We ran r²SCAN on orthorhombic Y2(SO4)3 (yttrium(III) sulfate) (Pbcn) and found that its hole effective mass along b is 8.3 m0, its hole effective mass along c is 11 m0 and its hole mass along the a-axis is 20 m0. We ran r²SCAN+rVV10 on PtP2S6 (C2) and found that its mass-specific isochoric heat capacity at 298 K is 0.417 J g⁻¹ K⁻¹. When trigonal Y3ScC2Te2 (P3m1) is calculated with r²SCAN, the 4d-projected local density of states at the Fermi level per eV per yttrium atom is 0.16, the 3d-projected local density of states at the Fermi level per eV per scandium atom is 0.14, the 2p-projected local density of states at the Fermi level per eV per carbon atom is 0.038, the 5s-projected local density of states at the Fermi level per eV per tellurium atom is 0.001 and the 5p-projected local density of states at the Fermi level per eV per tellurium atom is 0.11. When MgPtSn2 (Cmcm) is calculated with r²SCAN, the nearest-neighbour Pt–Sn distance is 2.78 angstrom and the nearest-neighbour Mg–Pt distance is 2.87 angstrom. We ran r²SCAN on monoclinic RhSb2 (rhodium diantimonide) (P2_1/c) and found that its root-mean-square displacement of Rh along one axis at 0 K is 0.033 angstrom and its root-mean-square displacement of Sb along one axis at 0 K is 0.034 angstrom. When CrFe2Rh (Pmm2) is calculated with r²SCAN, the ⟨V_Bader⟩(Cr) is 10.7 Å³, the ⟨V_Bader⟩(Fe) is 12.0 Å³ and the ⟨V_Bader⟩(Rh) is 16.8 Å³. When triclinic MnIn2Se3S (P1) is calculated with r²SCAN+rVV10, the net spin moment is 0.0 Bohr magnetons per atom. When the gallium vacancy adjacent to a substitutional nitrogen impurity at the oxygen site (VGa–NO) in beta-gallium(III) oxide (C2/m) is calculated with HSE (remark: N_O–v_Ga(-4) may not be converged; N_O–v_Ga can rearrange into a lower defect; shallow levels aren't counted), the minimum stable defect charge q is -4 e. When tetragonal DyCu2Si2 (I4/mmm) is calculated with r²SCAN, the imaginary part of the interband dielectric function at 0.5 eV is 20, the imaginary part of the interband dielectric function at 0.75 eV is 19, the imaginary part of the interband dielectric function at 1 eV is 17, the imaginary part of the interband dielectric function at 1.25 eV is 16, the imaginary part of the interband dielectric function at 1.5 eV is 20 and the imaginary part of the interband dielectric function at 2 eV is 18. We ran r²SCAN+SOC on n-type carriers in lucabindiite (KAs4O6Cl) and found that its Seebeck coefficient at 600 K and a carrier concentration of 1e+18 cm⁻³ is -702 μV/K, its Seebeck coefficient at 600 K and a carrier concentration of 1e+19 cm⁻³ is -504 μV/K, its Seebeck coefficient at 600 K and a carrier concentration of 1e+20 cm⁻³ is -310 μV/K and its Seebeck coefficient at 600 K and a carrier concentration of 1e+21 cm⁻³ is -141 μV/K. When Sr2MgPt3Ga4 (P-4m2) is calculated with r²SCAN, the N(E_F) is 0.54 per eV per atom. When tetragonal Y2Ni4AuGe3 (P-4m2) is calculated with r²SCAN, the N(E_F) is 0.65 per eV per atom. We ran r²SCAN on tetragonal BaMgIn (P4/nmm) and found that its V_zz(Ba) is 3.37 ×10²¹ V/m², its barium electric field gradient (EFG) asymmetry parameter is 0.00, its magnitude of the Ba quadrupole coupling constant is 19.3 MHz, its highest Ba NQR frequency is 9.63 MHz, its V_zz(Mg) is 0.09 ×10²¹ V/m² and its magnesium electric field gradient (EFG) asymmetry parameter is 0.00. When Na2HgSiSe4 (I-42m) is calculated with GGA-PBEsol, the atomic volume is 28 Å³/atom. We ran r²SCAN on MgHf12In3 (P4/mmm) and found that its V_zz(Mg) is -0.09 ×10²¹ V/m², its magnesium electric field gradient (EFG) asymmetry parameter is 0.00, its magnitude of the Mg quadrupole coupling constant is 0.434 MHz and its highest Mg NQR frequency is 0.130 MHz. We ran r²SCAN+rVV10 on perovskite barium zirconium sulfide (Pnma) and found that its mass density is 4.34 g/cc, its E_hull (compound itself excluded from the hull) is -32 meV/atom and its atomization energy per atom is 5.65 eV/atom. When orthorhombic CoNi5Ir6 (Immm) is calculated with r²SCAN, the DOS(E_F) (with SOC) is 0.88 per eV per atom and the cohesive energy including spin-orbit coupling is 5.44 eV/atom. When Li2NiO3 (C2/m) is calculated with r²SCAN+U, the C46 is -2.5 GPa. We ran r²SCAN on Ca4Zr3TaN8 (R-3m) and found that its C11 is 398 GPa, its C12 is 92.1 GPa, its C13 is 80.6 GPa, its C33 is 363 GPa, its C44 is 126 GPa and its C14 is -5.9 GPa. When Ti2Cr2AlC3 MAX phase is calculated with PBEsol+DMFT, the largest local d moment surviving at long times in the paramagnet is 0.629 μB, the largest instantaneous d-shell moment m_inst is 2.005 μB and the m*/m_band is 1.538. When orthorhombic SrCo2Ge2 (Fmmm) is calculated with r²SCAN, the theoretical band-gap energy is 0.0 eV. When tetragonal ordered CdSe0.5Te0.5 (I-42d) is calculated with HSE, the theoretical band-gap energy is 1.4 eV. We ran GGA-PBEsol on rhombohedral LaAgGa2 (R-3m) and found that its atomic volume is 22 Å³/atom. We ran GGA-PBEsol on orthorhombic MoTa3 (Immm) (under 8 GPa) and found that its atomic volume is 16 Å³/atom. We ran HSE on tetragonal Ba2AlMoO6 (I4/mmm) and found that its maximum absolute local magnetic moment on Mo (atomic-sphere integration) is 0.50 μB. When tetragonal NaAuO (I4/mmm) is calculated with r²SCAN, the m_n* parallel to the (001) plane is 0.53 m0 and the electron m* (∥ c) is 0.67 m0. When triclinic PbCu16Be7Ge7SiTe32 (P1) is calculated with HSEsol, the mass density is 6.05 g/cc and the E_hull (compound itself excluded from the hull) is 22 meV/atom. When tetragonal La2Au4Ga3Al (P-4m2) is calculated with r²SCAN, the G is 36.5 GPa, the E is 97.9 GPa, the transverse contraction ratio is 0.34, the mass density is 10.4 g/cc, the inverse volume compressibility is 103 GPa and the universal anisotropy index A^U is 0.58. When orthorhombic MnGa2MoO8 (Cmmm) is calculated with r²SCAN+U, the K_0 is 202 GPa. When Y2SnAs (Cmcm) is calculated with r²SCAN+rVV10, the E_f is -1.3 eV/atom. When rhombohedral ScRhZnCd3 (R3m) is calculated with AM05, the E_f is -0.2 eV/atom. We ran MACE-MPA-0 (machine-learned potential) on triclinic TiSSe4O12 (P-1) and found that its atomic volume is 15 Å³/atom.